Computed values

Formula & Symmetry & Functional & Result \\
\hline
RbMnNpS4 & P21/m & r2SCAN+rVV10 & states at the Fermi level per eV per atom of its element (Mn 3d) 0.14; states at the Fermi level per eV per atom of its element (Np 6d) 0.035; states at the Fermi level per eV per atom of its element (Np 5f) 0.35; states at the Fermi level per eV per atom of its element (S 3p) 0.091 \\
Ag1 Sb1 Sn2 Te4 & #10 & r2SCAN+rVV10 & states at the Fermi level per eV per atom of its element (Ag 4d) 0.035; states at the Fermi level per eV per atom of its element (Sn 5s) 0.066; states at the Fermi level per eV per atom of its element (Sn 5p) 0.14; states at the Fermi level per eV per atom of its element (Sb 5s) 0.007; states at the Fermi level per eV per atom of its element (Sb 5p) 0.32; states at the Fermi level per eV per atom of its element (Te 5s) 0.016 \\
As1 Ba3 Pd6 Sb2 & #164 & r2SCAN+rVV10 & states at the Fermi level per eV per atom of its element (Ba 5d) 0.27; states at the Fermi level per eV per atom of its element (Pd 4d) 0.43; states at the Fermi level per eV per atom of its element (Sb 5s) 0.009; states at the Fermi level per eV per atom of its element (Sb 5p) 0.84; states at the Fermi level per eV per atom of its element (As 4s) 0.007; states at the Fermi level per eV per atom of its element (As 4p) 0.56 \\
Al5 Ba5 Ge1 & #187 & r2SCAN & states at the Fermi level per eV per atom of its element (Ba 5d) 0.25; states at the Fermi level per eV per atom of its element (Al 3p) 0.28; states at the Fermi level per eV per atom of its element (Ge 4s) 0.003; states at the Fermi level per eV per atom of its element (Ge 4p) 0.40 \\